DFT results

crystal; space group; system; functional; remark; result; measured
TaN(10-11) [P-62m] grown on BN(110) [F-43m]; -; -; r2SCAN+rVV10; -; "shortest distance across 1.54 Å; interface dipole -1.31 eV"; -
La(0001) [P6_3/mmc] grown on Cr3C2(001) [Pnma]; -; -; r2SCAN+rVV10; -; "work of separation 2.94 J/m²; shortest distance across 2.42 Å; contact potential -1.44 eV"; -
BiSc2SbO8; Imm2; -; G0W0@r2SCAN; -; calculated band gap by G0W0 2.14 eV; -
Zr4CuAl2; I4mm; -; r2SCAN; -; "mean Bader charge (Zr) 0.70 e; mean Bader charge (Cu) -1.17 e; mean Bader charge (Al) -0.81 e"; -
Zr4CoCuAs2; Pm; -; r2SCAN; -; "plasma frequency 1.57 eV; rms Fermi velocity 1.67 ×10⁵ m/s; resistivity times mean free path 37.1 ×10⁻¹⁶ Ω m²; lowest plasma frequency 1.16 eV; highest plasma frequency 1.78 eV; resistivity times mean free path along best axis 29.1 ×10⁻¹⁶ Ω m²"; -
Ag2MgGeTe4; I-42m; (001)-oriented surface, half a layer of Ag termination above 2 Te; r2SCAN+rVV10; -; surface energy 0.35 J/m²; -
Rb2Ti(PO4)2; P-3; -; r2SCAN; -; "field gradient Vzz (Rb) -1.49 ×10²¹ V/m²; field gradient's asymmetry (Rb) 0.00; quadrupole coupling size (Rb) 4.79 MHz; highest NQR line (Rb) 2.40 MHz; field gradient Vzz (Ti) 1.07 ×10²¹ V/m²; field gradient's asymmetry (Ti) 0.00"; -
NaBrO3; P213; -; BLYP; -; "isotropic shear modulus 14.2 GPa; isotropic Young's modulus 35.2 GPa; isotropic Poisson's ratio 0.242; elastic constant C11 41.8 GPa; elastic constant C12 13.2 GPa; elastic constant C13 13.2 GPa"; shear modulus 16.68 GPa (cubic, single crystal, 298 K, Hill average of single-crystal constants, adiabatic, ultrasonic pulse), Poisson's ratio 0.265 (cubic, single crystal, 298 K, Hill average of single-crystal constants, adiabatic, ultrasonic pulse), C11 54.5 GPa (cubic, single crystal, 298 K), C12 17 GPa (single crystal, 298 K, ultrasonic)
barium ditelluride; I4/mcm; at 300 K; r2SCAN+rVV10; -; "lattice thermal conductivity within one 100 nm grain (a) 1.3 W/(m K); lattice thermal conductivity within one 100 nm grain (b) 1.3 W/(m K); lattice thermal conductivity within one 100 nm grain (c) 1.3 W/(m K)"; -
ScTi5; P-62m; -; r2SCAN; -; lowest optical phonon at the zone centre (negative if imaginary) 152.6 cm⁻¹; -
Mg5Se2Te3; I-4m2; +1.6% uniaxial strain along [001]; r2SCAN; without LO-TO splitting; highest zone-center phonon frequency 305 cm⁻¹; -
In4BiSb3; I4mm; -; OFR2; -; "density of states within about 0.4 eV of the Fermi level 0.353 states/eV per atom; energy of mixing from InBi and InSb in the P4/nmm structure 1.311 meV/atom"; -
magnesium orthosilicate; Fddd; (010)-oriented surface, 7.0 Å film; r2SCAN; -; surface ionization energy 7.46 eV; -
Ti4MoCo3; P4/mmm; -; r2SCAN; -; "magnetisation 0.22 T; spin polarisation at Fermi level 28 %"; -
Pt5Al2; Ibam; -; r2SCAN; -; net magnetic moment 0.00 μB per atom; -
Co2CrGe Heusler alloy; -; -; r2SCAN; -; "plasma frequency 3.30 eV; rms Fermi velocity 3.10 ×10⁵ m/s; resistivity times mean free path 15.8 ×10⁻¹⁶ Ω m²; spin polarisation of current 100 %"; -
LaCuZn4; P-6m2; -; r2SCAN; -; "quadrupole coupling size (Cu) 14.7 MHz; highest NQR line (Cu) 7.33 MHz"; -
AgMn2PaO6; R3; -; r2SCAN+U; -; "field gradient Vzz (Ag) 5.58 ×10²¹ V/m²; field gradient's asymmetry (Ag) 0.00"; -
Na3Cr(PO4)2; C2/m; -; r2SCAN+SOC; -; "magnetic anisotropy constant 0.026 MJ/m³; magnetic anisotropy energy 0.025 meV per magnetic atom"; -
K2VCl3F; Immm; -; PBEsol; not the ground state; lowest optical phonon at the zone centre (negative if imaginary) 59.76 cm⁻¹; -
BaCa3(CO3)4; R32; -; r2SCAN; -; "refractive indices for light polarised (across c) 1.669; refractive indices for light polarised (along c) 1.507"; -
W(110) [Im-3m] grown on HfO2(001) [P4_2/nmc], coincidence cell 3; -; -; r2SCAN+rVV10; this method failed a lab check: work of separation; work of separation 2.16 J/m²; -
indium gallium zinc oxide; R3m; Hf_In; r2SCAN with HSE06 band edges; further charges may be stable; transition level below conduction band (+1/0) 0.03 eV; -
La21Mn8Sn7C12; Fm-3m; -; r2SCAN; -; "shear modulus 40.3 GPa; Young's modulus 99.4 GPa; Poisson ratio 0.23; density 6.24 g/cm³; hydrostatic bulk modulus 62.4 GPa; universal anisotropy index 0.04"; -
CaZnO2; Pna2_1; -; r2SCAN; -; "elastic constant (C44) 45.3 GPa; elastic constant (C55) 37.5 GPa; elastic constant (C66) 25.9 GPa"; -
Ga3AlSe4; P63mc; at 600 K; r2SCAN+rVV10; -; "frequency below which heat is carried (50%) 58 cm-1; frequency below which heat is carried (90%) 107 cm-1"; -
Au(110) [Fm-3m] grown on CuI(110) [F-43m]; -; -; r2SCAN+rVV10; this method failed a lab check: work of separation; work of separation 0.985 J/m²; -
Pd8AgGa2; C2/m; -; r2SCAN; -; "interband ε2 (0.5 eV) 61; interband ε2 (0.75 eV) 47; interband ε2 (1 eV) 44; interband ε2 (1.25 eV) 33; interband ε2 (1.5 eV) 26; interband ε2 (2 eV) 17"; -
Fe2Ni; P-3m1; -; PBEsol+DMFT at 600 K with a fixed double counting, paramagnetic; -; "paramagnet's gap by DMFT 0.0 eV; mass enhancement by DMFT 3.82; electronic heat capacity coefficient γ by DMFT, per formula unit 75.1 mJ/(mol K²); largest instantaneous local moment along one axis by DMFT 2.37 μB; lasting local moment by DMFT 1.74 μB"; -
CsNa3Li12Ge4O16; I4/m; -; r2SCAN; -; formation energy -2.08 eV per atom; -
Li13P4N10Cl3; Fm-3m; -; r2SCAN; -; "electron density of states mass 0.68 m_e; effective density of conduction states at 300 K 1.4e+19 per cm³; distance to the next conduction band 0.71 eV; hole mass 2.5 m_e; hole density of states mass 4.3 m_e; effective density of valence states at 300 K 2.2e+20 per cm³"; -
calcium tin oxide; I4/mcm; -; r2SCAN; -; "electron density of states mass 0.33 m_e; effective density of conduction states at 300 K 4.7e+18 per cm³; distance to the next conduction band 2.65 eV; hole mass 3.0 m_e; hole density of states mass 14 m_e; effective density of valence states at 300 K 1.2e+21 per cm³"; -